First-principles data

With DFT (PBEsol), we obtain for HgMn4S2Te3 (space group R3m) (remark: not the ground state) a net moment per formula unit of 19.23 μB.
Calculations on Er2Pd6Be (space group Fm-3m) with DFT (r2SCAN) (remark: 4f moments left out) yield a net moment per formula unit of 0.00 μB.
With hybrid DFT (HSE06), we obtain for ErTlSe$_2$ (space group R$\bar{3}$m) (remark: other calculations of this phase find no net moment) a net moment per formula unit of 3.0 μB.
Calculations on NaZnP (space group P63/mmc) with DFT (r2SCAN) yield a net moment per formula unit of 0.00 μB.
With DFT (PBE), we obtain for Y$_3$Fe$_{13}$Si$_2$ (space group P6/mmm) (remark: another spin order may be lower) a net moment per formula unit of 24.62 μB.
Calculations on cubic antiperovskite Ca$_3$SnO with r²SCAN+rVV10 yield a net moment per formula unit of 0.00 μB.
With PBE+D2, we obtain for vanadium diselenide (VSe$_2$) (space group P$\bar{3}$m1) (remark: not the ground state; doubtful) a net moment per formula unit of 0.48 μB.
With r²SCAN0, we obtain for RaBa$_2$Cl$_6$ (space group P$\bar{3}$m1) a net moment per formula unit of 0.00 μB.
With r²SCAN+rVV10, we obtain for LiMgPdSb (space group F-43m) a net moment per formula unit of 0.00 μB.
With r²SCAN+U, we obtain for Ga2Cr3O8 (space group C2/m) (remark: the magnetic order is undecided) a net moment per formula unit of 8.00 μB.
With DFT (r2SCAN), we obtain for Na5TlCo2Hf2V6O24 (space group C2/c) a net moment per formula unit of 6.0 μB.
With r²SCAN+rVV10, we obtain for YAl2AsSe6 (space group Pc) a net moment per formula unit of 0.00 μB.
Calculations on TiNb3O6 (space group R-3) with r²SCAN+U yield a net moment per formula unit of 0.00 μB.
Calculations on MgFe2CrO6 (space group Ima2) with DFT (r2SCAN) (remark: the magnetic order is undecided) yield a net moment per formula unit of 0.00 μB.
With DFT (r2SCAN), we obtain for Sr2Sb2O5 (space group P21/m) a net moment per formula unit of 0.00 μB.
Calculations on KMn$_4$AsS$_3$ (space group Cmmm) with DFT (r2SCAN) yield a net moment per formula unit of 0.00 μB.